Calculated properties

Ba₂GaSnP (#11)
functional: r2SCAN+rVV10
rms displacement at 298 K (Sn, a): 0.117 Å
rms displacement at 298 K (Sn, b): 0.101 Å
rms displacement at 298 K (Sn, c): 0.130 Å
rms displacement at 298 K (P, a): 0.112 Å
rms displacement at 298 K (P, b): 0.111 Å
rms displacement at 298 K (P, c): 0.119 Å

Li7VN4 (P42/nmc)
functional: DFT-r2SCAN
rms displacement at 298 K (Li, c): 0.105 Å
rms displacement at 298 K (Li, perpendicular to c): 0.108 Å
rms displacement at 298 K (V, c): 0.057 Å
rms displacement at 298 K (V, perpendicular to c): 0.058 Å
rms displacement at 298 K (N, c): 0.075 Å
rms displacement at 298 K (N, perpendicular to c): 0.074 Å

DySCl (#14)
functional: DFT-r2SCAN
rms displacement at 298 K (Cl, a): 0.113 Å
rms displacement at 298 K (Cl, b): 0.141 Å
rms displacement at 298 K (Cl, c): 0.135 Å

TiS (#187)
functional: DFT-r2SCAN
rms displacement at 298 K (Ti, c): 0.054 Å
rms displacement at 298 K (Ti, perpendicular to c): 0.059 Å
rms displacement at 298 K (S, c): 0.060 Å
rms displacement at 298 K (S, perpendicular to c): 0.061 Å

DyPS₄ (#142)
functional: DFT-r2SCAN
rms displacement at 298 K (Dy, c): 0.091 Å
rms displacement at 298 K (Dy, perpendicular to c): 0.101 Å
rms displacement at 298 K (P, c): 0.085 Å
rms displacement at 298 K (P, perpendicular to c): 0.095 Å
rms displacement at 298 K (S, c): 0.106 Å
rms displacement at 298 K (S, perpendicular to c): 0.112 Å

YCuMnTe3 (Cmcm)
functional: r2SCAN+rVV10
rms displacement at 298 K (Mn, a): 0.105 Å
rms displacement at 298 K (Mn, b): 0.163 Å
rms displacement at 298 K (Mn, c): 0.117 Å
rms displacement at 298 K (Te, a): 0.109 Å
rms displacement at 298 K (Te, b): 0.123 Å
rms displacement at 298 K (Te, c): 0.111 Å

CuGa2AsTe2 (I-4m2)
functional: r2SCAN+rVV10
rms displacement at 298 K (Te, c): 0.095 Å
rms displacement at 298 K (Te, perpendicular to c): 0.097 Å

CuRuF6 (P-1)
functional: DFT-r2SCAN
rms displacement at 298 K (F, a): 0.115 Å
rms displacement at 298 K (F, b): 0.115 Å
rms displacement at 298 K (F, c): 0.117 Å

PtSiS (#29)
functional: DFT-r2SCAN
rms displacement at 298 K (Pt, a): 0.054 Å
rms displacement at 298 K (Pt, b): 0.054 Å
rms displacement at 298 K (Pt, c): 0.054 Å
rms displacement at 298 K (Si, a): 0.062 Å
rms displacement at 298 K (Si, b): 0.062 Å
rms displacement at 298 K (Si, c): 0.063 Å

Ag2MnSnS4 (Pmn21)
functional: DFT-r2SCAN
rms displacement at 298 K (Sn, a): 0.113 Å
rms displacement at 298 K (Sn, b): 0.118 Å
rms displacement at 298 K (Sn, c): 0.115 Å
rms displacement at 298 K (S, a): 0.136 Å
rms displacement at 298 K (S, b): 0.129 Å
rms displacement at 298 K (S, c): 0.129 Å

Cs₂Ba₂US₆ (#12)
functional: r2SCAN+rVV10
rms displacement at 298 K (U, a): 0.090 Å
rms displacement at 298 K (U, b): 0.090 Å
rms displacement at 298 K (U, c): 0.107 Å
rms displacement at 298 K (S, a): 0.121 Å
rms displacement at 298 K (S, b): 0.124 Å
rms displacement at 298 K (S, c): 0.129 Å

Zn₃(AsO₄)₂ (#14)
functional: DFT-r2SCAN
rms displacement at 298 K (Zn, a): 0.095 Å
rms displacement at 298 K (Zn, b): 0.092 Å
rms displacement at 298 K (Zn, c): 0.102 Å
rms displacement at 298 K (As, a): 0.074 Å
rms displacement at 298 K (As, b): 0.086 Å
rms displacement at 298 K (As, c): 0.090 Å

K₂MoO₂S₂ (#15)
functional: r2SCAN+rVV10
rms displacement at 298 K (K, a): 0.163 Å
rms displacement at 298 K (K, b): 0.147 Å
rms displacement at 298 K (K, c): 0.161 Å
rms displacement at 298 K (Mo, a): 0.136 Å
rms displacement at 298 K (Mo, b): 0.114 Å
rms displacement at 298 K (Mo, c): 0.134 Å

CuMg14AlO16 (P4/mmm)
functional: DFT-r2SCAN
rms displacement at 298 K (Cu, c): 0.087 Å
rms displacement at 298 K (Cu, perpendicular to c): 0.106 Å
rms displacement at 298 K (Mg, c): 0.064 Å
rms displacement at 298 K (Mg, perpendicular to c): 0.067 Å
rms displacement at 298 K (Al, c): 0.092 Å
rms displacement at 298 K (Al, perpendicular to c): 0.057 Å

CrVO4-type VPO₄
functional: r2SCAN+U
rms displacement at 298 K (V, a): 0.067 Å
rms displacement at 298 K (V, b): 0.062 Å
rms displacement at 298 K (V, c): 0.059 Å
rms displacement at 298 K (P, a): 0.056 Å
rms displacement at 298 K (P, b): 0.056 Å
rms displacement at 298 K (P, c): 0.066 Å

BaY2O4 (Cmcm)
functional: DFT-r2SCAN
rms displacement at 298 K (O, a): 0.081 Å
rms displacement at 298 K (O, b): 0.088 Å
rms displacement at 298 K (O, c): 0.083 Å

BaSiO₃ (#15)
functional: DFT-r2SCAN
rms displacement at 298 K (Ba, a): 0.089 Å
rms displacement at 298 K (Ba, b): 0.089 Å
rms displacement at 298 K (Ba, c): 0.085 Å
rms displacement at 298 K (Si, a): 0.079 Å
rms displacement at 298 K (Si, b): 0.080 Å
rms displacement at 298 K (Si, c): 0.074 Å

ScTi2N2 (Immm)
functional: DFT-r2SCAN
rms displacement at 298 K (N, a): 0.060 Å
rms displacement at 298 K (N, b): 0.058 Å
rms displacement at 298 K (N, c): 0.065 Å

α-BaZn2As2 (Pnma)
functional: DFT-r2SCAN
rms displacement at 298 K (Ba, a): 0.119 Å
rms displacement at 298 K (Ba, b): 0.096 Å
rms displacement at 298 K (Ba, c): 0.098 Å
rms displacement at 298 K (Zn, a): 0.106 Å
rms displacement at 298 K (Zn, b): 0.104 Å
rms displacement at 298 K (Zn, c): 0.103 Å

Cu₃TaSe₂S₂ (#35)
functional: DFT-r2SCAN
rms displacement at 298 K (Cu, a): 0.118 Å
rms displacement at 298 K (Cu, b): 0.123 Å
rms displacement at 298 K (Cu, c): 0.121 Å
rms displacement at 298 K (Ta, a): 0.077 Å
rms displacement at 298 K (Ta, b): 0.080 Å
rms displacement at 298 K (Ta, c): 0.079 Å

LaMoO4 (C2/c)
functional: r2SCAN+U
rms displacement at 298 K (La, a): 0.074 Å
rms displacement at 298 K (La, b): 0.070 Å
rms displacement at 298 K (La, c): 0.077 Å
rms displacement at 298 K (Mo, a): 0.070 Å
rms displacement at 298 K (Mo, b): 0.069 Å
rms displacement at 298 K (Mo, c): 0.061 Å

LiHC₂O₂ (#2)
functional: DFT-r2SCAN
rms displacement at 298 K (Li, a): 0.145 Å
rms displacement at 298 K (Li, b): 0.123 Å
rms displacement at 298 K (Li, c): 0.118 Å
rms displacement at 298 K (H, a): 0.279 Å
rms displacement at 298 K (H, b): 0.141 Å
rms displacement at 298 K (H, c): 0.171 Å

Rb₃CoO₂ (#62)
functional: DFT-r2SCAN
rms displacement at 298 K (O, a): 0.147 Å
rms displacement at 298 K (O, b): 0.191 Å
rms displacement at 298 K (O, c): 0.149 Å

Mg₂HfO₄ (#12)
functional: DFT-r2SCAN
rms displacement at 298 K (O, a): 0.080 Å
rms displacement at 298 K (O, b): 0.072 Å
rms displacement at 298 K (O, c): 0.077 Å

enargite-type Cu₃SbS₄
functional: DFT-r2SCAN
rms displacement at 298 K (Cu, a): 0.127 Å
rms displacement at 298 K (Cu, b): 0.125 Å
rms displacement at 298 K (Cu, c): 0.120 Å
rms displacement at 298 K (Sb, a): 0.094 Å
rms displacement at 298 K (Sb, b): 0.093 Å
rms displacement at 298 K (Sb, c): 0.086 Å

GdS2 (P21/c)
functional: DFT-r2SCAN
rms displacement at 298 K (Gd, a): 0.085 Å
rms displacement at 298 K (Gd, b): 0.081 Å
rms displacement at 298 K (Gd, c): 0.082 Å
rms displacement at 298 K (S, a): 0.084 Å
rms displacement at 298 K (S, b): 0.090 Å
rms displacement at 298 K (S, c): 0.086 Å

LaCrTeO₆ (#163)
functional: r2SCAN+U
rms displacement at 298 K (O, c): 0.088 Å
rms displacement at 298 K (O, perpendicular to c): 0.083 Å

BaPt(AsO4)2 (P-3)
functional: DFT-r2SCAN
rms displacement at 298 K (Ba, c): 0.106 Å
rms displacement at 298 K (Ba, perpendicular to c): 0.104 Å
rms displacement at 298 K (Pt, c): 0.076 Å
rms displacement at 298 K (Pt, perpendicular to c): 0.059 Å
rms displacement at 298 K (As, c): 0.083 Å
rms displacement at 298 K (As, perpendicular to c): 0.069 Å

Na6CoSe4 (P63mc)
functional: DFT-r2SCAN
rms displacement at 298 K (Na, c): 0.165 Å
rms displacement at 298 K (Na, perpendicular to c): 0.155 Å
rms displacement at 298 K (Co, c): 0.121 Å
rms displacement at 298 K (Co, perpendicular to c): 0.113 Å
rms displacement at 298 K (Se, c): 0.132 Å
rms displacement at 298 K (Se, perpendicular to c): 0.124 Å

KCu2NbS4 (Ama2)
functional: DFT-r2SCAN
rms displacement at 298 K (K, a): 0.264 Å
rms displacement at 298 K (K, b): 0.204 Å
rms displacement at 298 K (K, c): 0.228 Å
rms displacement at 298 K (Cu, a): 0.143 Å
rms displacement at 298 K (Cu, b): 0.166 Å
rms displacement at 298 K (Cu, c): 0.121 Å

Cu₂CdSiS₄ (#121)
functional: DFT-r2SCAN
rms displacement at 298 K (Cu, c): 0.129 Å
rms displacement at 298 K (Cu, perpendicular to c): 0.125 Å
rms displacement at 298 K (Cd, c): 0.132 Å
rms displacement at 298 K (Cd, perpendicular to c): 0.113 Å
rms displacement at 298 K (Si, c): 0.083 Å
rms displacement at 298 K (Si, perpendicular to c): 0.084 Å

CaSn(H₂PO₂)₆ (#148)
functional: r2SCAN+rVV10
rms displacement at 298 K (Ca, c): 0.109 Å
rms displacement at 298 K (Ca, perpendicular to c): 0.153 Å
rms displacement at 298 K (Sn, c): 0.099 Å
rms displacement at 298 K (Sn, perpendicular to c): 0.125 Å
rms displacement at 298 K (H, c): 0.228 Å
rms displacement at 298 K (H, perpendicular to c): 0.226 Å